Simulation summary

[GGA-PBEsol] rock-salt zinc telluride (Fm-3m): unit cell volume = 181.6 Å³, number of formula units Z = 4, volume per atom = 22.70 Å³
[GGA-PBEsol] Zn2Sn4Se5Te (P3m1): unit cell volume (12 atoms) = 290.3 Å³, volume per atom = 24.19 Å³
[r²SCAN] BaSrPbV2O8 (R3m): unit cell volume (hexagonal axes) = 587.4 Å³, number of formula units Z = 3, volume per atom = 15.06 Å³
[r²SCAN] Ba2Zn2Si (C2/m): unit-cell volume (20 atoms) = 609.8 Å³